DFT results

Formula; Symmetry; Case; Theory; Remark; Result
YAgTe2; P-421m; Te vacancy; r²SCAN+rVV10 with HSE06 band edges; -; "zero-phonon transition energy for hole capture by the q = +1 defect 1.00 eV; relaxation energy for hole capture in charge state +1 1.14 eV"
a-ZrO₂/largely disordered Ti₃Tl interface, interfacial oxygen 7 nm⁻²; -; -; r²SCAN; "a learned potential made the glass; this method failed its lab check"; effective work function 3.690 eV
ThPSe; P4/nmm; -; HSE06; -; computed electronic band gap 0.00 eV
KPO₂F₂; Pnma; -; r²SCAN; -; "formation energy relative to the convex hull 4 meV atom⁻¹; cohesion energy 4.65 eV/atom; calculated density 2.51 g/cm^3"